compound, symmetry, case, theory, remark, result, experiment
Cs3CdI5, Pnma, -, r2SCAN+rVV10 and r2SCAN, -, frequency of the strongest IR mode 162 cm-1; maximum IR mode intensity 67.4 km/mol; total integrated IR intensity 376 km/mol; maximum polar-mode LO frequency ω_LO 170 cm-1, -
Sr3SeO6, P21/c, temperature: 300 K, DFT (r2SCAN), -, phonon frequency at 50% of cumulative κ_lat (grain size 100 nm) 66 cm-1; phonon frequency at 90% of cumulative κ_lat (grain size 100 nm) 229 cm-1, -
melt-quenched amorphous Sb31Ge7S50Se12, -, -, r2SCAN+rVV10, a learned potential made the glass, harmonic vibrational heat capacity per unit mass at 100 K 0.226 kJ/(kg K); harmonic vibrational heat capacity per unit mass at 150 K 0.280 kJ/(kg K); harmonic vibrational heat capacity per unit mass at 200 K 0.310 kJ/(kg K); harmonic vibrational heat capacity per unit mass at 250 K 0.327 kJ/(kg K); harmonic vibrational heat capacity per unit mass at 300 K 0.337 kJ/(kg K); harmonic vibrational heat capacity per unit mass at 400 K 0.349 kJ/(kg K), -
alpha-iron(III) fluoride, -, -, hybrid DFT (HSE06), -, optical dielectric constant 2.59; optical refractive index 1.61; birefringence Δn 0.021; reflectance in the transparent region below the gap 0.054; electronic dipole polarizability 4.23 Å³ per formula unit, "refractive index = 1.54 (rhombohedral, single crystal, at 525 nm)"
β-gold monoselenide, C2/m, -, DFT (r2SCAN), -, N(E_F) with SOC 0.12 per eV per atom, -
Ti3O4, I4/mmm, -, N12, -, average DOS within approximately ±0.2 eV of the Fermi level 0.323 states/eV per atom, -
"fcc gold(110)/lorándite TlAsS2(001) junction, lattice match 2", -, -, r2SCAN+rVV10, this method failed a lab check: work of separation, work of separation per unit area 0.842 J m⁻², -
ScTi2Ru, Immm, -, DFT (r2SCAN), -, density of electronic states at ε_F 0.67 per eV per atom, -